C$_{18}$H$_{16}$N$_{2}$PtS$_{2}$ (Cc) was studied in r2SCAN+rVV10, where its electron density of states mass equals 13 m_e, its effective density of conduction states at 300 K equals 1.1e+21 per cm³, its distance to the next conduction band equals 0.00 eV, its hole mass equals 26 m_e, its hole density of states mass equals 16 m_e and its effective density of valence states at 300 K equals 1.6e+21 per cm³.
Within r2SCAN+U, MnO$_{16}$Rb$_{8}$W$_{3}$ (Pm) (remark: the magnetic order is undecided) is found to have a net magnetic moment of 0.04 μB per atom.
InOY$_{4}$Zn (Cmcm) was studied in r2SCAN meta-GGA, where its unscreened plasma energy of free electrons equals 1.85 eV, its least unscreened plasma energy over polarisations equals 1.63 eV, its lowest plasmon equals 12.37 eV, its plasmonic quality −ε1/ε2 at 633 nm equals 0.19, its sunlight absorbed by an opaque piece equals 46 % and its daylight through a 10 nm film equals 33 %.
Mobile electrons in BaFeH$_{8}$Mg$_{2}$ (P$\bar{3}$m1) was studied in r2SCAN with spin–orbit coupling, where its highest power factor over relaxation time (300 K) equals 12 ×10¹⁰ W/(m K² s), its highest power factor over relaxation time (600 K) equals 32 ×10¹⁰ W/(m K² s) and its highest power factor over relaxation time (900 K) equals 54 ×10¹⁰ W/(m K² s).
Within DFT-LDA, the Cu$_\text{Mg}$ defect in AsBiK$_{2}$Mg$_{2}$ (P4mm) (1 of 8 replaced) (remark: doubtful) is found to have a net spin moment of the cell of 0.181 μB and a largest spin moment on one atom of 0.031 μB.
Within r2SCAN meta-GGA, Ba$_{2}$O$_{6}$ReTm (Fm$\bar{3}$m) is found to have a states at the Fermi level of 0.40 per eV per atom.
Within HSE06 hybrid DFT, Ba$_{2}$LaO$_{8}$TaZn$_{2}$ (P4/mmm) is found to have a calculated band gap of 1.28 eV.
ZrFeAs2 (P4/nmm) was studied in r2SCAN meta-GGA, where its bulk modulus equals 125 GPa.
Within r2SCAN+rVV10, monolayer BiTeBr stacked on monolayer TeO$_{2}$ is found to have a binding energy of 11.5 meV/Å², a spacing of 3.09 Å and an interface dipole of -0.0110 eV.
Within r2SCAN meta-GGA, GaRhV$_{2}$ (I4/mmm) is found to have a volume of 13.4 Å³ per atom.
La2Ni16Al (R3m) was studied in r2SCAN meta-GGA, where its resistivity times mean free path along worst axis equals 20.1 ×10⁻¹⁶ Ω m² and its spin polarisation of current equals 61 %.
Ni$_{2}$PtV (I$\bar{4}$m2) was studied in r2SCAN meta-GGA, where its reflectance (450 nm) equals 71 %, its reflectance (550 nm) equals 70 %, its reflectance (633 nm) equals 64 % and its reflectance (650 nm) equals 64 %.